Computed values

BiMgVO5 [P21/c] by r²SCAN → G 43.8 GPa, tensile modulus 111 GPa, Poisson's ratio ν 0.27, density 5.44 g/cm^3, incompressibility K 77.6 GPa, universal elastic anisotropy (AU) 0.46 [observed: density = 5.455 g/cm³ (powder, calculated from X-ray cell, X-ray diffraction)]
CoNiCu [P3m1] by PBEsol → formation enthalpy 0.06 eV/atom
Ba2RuOF6 [Cc] by r2SCAN+SOC → valence-band spin splitting 16 meV, conduction-band spin splitting Δc 43 meV
perovskite CdVO3 by r2SCAN+U, with HSE06's ε∞ → highest phonon frequency at Γ with the non-analytical term correction 800 cm^-1, maximum principal refractive index n_max 2.61
Mg8Ir2Pt [Immm] by r²SCAN → calculated band gap with SOC 0.00 eV
Bi3O4Cl [C2/c] by revPBE+D3 → formation enthalpy -1.26 eV/atom
Na3Y3MnS8 [R-3m] by r²SCAN → electron effective mass mn* (density of states) 1.1 m0, effective density of states in the conduction band at 300 K 2.9e+19 per cm³, E(next same-spin CB) − E(lowest CB) 0.27 eV, mh 1.1 m0, valence-band density-of-states effective mass 2.4 m0, valence-band effective DOS at 300 K 9.3e+19 per cm³
ErAgS2 [I41md] by r²SCAN → 4d-projected electron count per Ag site in the occupied bands 9.9, VBM-referenced center of mass of the occupied Ag 4d partial DOS -3.67 eV, 5d-projected electron count per Er site in the occupied bands 1.8, 3p-projected electron count per S site in the occupied bands 4.8, VBM-referenced center of mass of the occupied S 3p partial DOS -3.42 eV